DFT results

## ordered Ga0.5Al0.5N (Pmn2_1)
DFT-PBE results
unit cell volume: 89.75 Å³
number of atoms in the cell: 8
volume per atom: 11.22 Å³

## W-Ru-Ir compound W2Ru5Ir (Amm2)
MACE-MPA-0 (machine-learned potential) results
unit-cell volume: 232.8 Å³
number of formula units Z: 2

## barium strontium oxide (BaSrO4) (Cmmm)
DFT-PBEsol results
volume of the conventional unit cell: 179.1 Å³
number of formula units Z: 2

## barium calcium magnesium telluride (BaCaMgTe3) (Cmcm)
PET-MAD-S 1.6 (machine-learned potential) results
unit cell volume (Z = 4): 832.6 Å³